First-principles data

With r2SCAN, we obtain for Ba4IrIn (C2/c) a magnetic moment of 0.1 μB/formula unit.